DFT results

compound; symmetry; case; functional; remark; result
Ba4YBi3O12; Im-3m; -; DFT-r2SCAN; -; states at the Fermi level 0.19 per eV per atom
Ni3Tl2Se2; R-3m; -; vdW-DF-cx; -; density of states within about 0.2 eV of the Fermi level 0.787 states/eV per atom
barium molybdate; P21/m; interstitial hydrogen atom; r2SCAN with HSE06 band edges; further charges may be stable; "transition level above valence band (+1/-1) 3.99 eV; transition level below conduction band (+1/-1) 1.61 eV"
LaNi2Ga4; Pnma; -; DFT-r2SCAN; -; "field gradient Vzz (La) 4.52 ×10²¹ V/m²; field gradient's asymmetry (La) 0.41; quadrupole coupling size (La) 22.5 MHz; highest NQR line (La) 4.74 MHz"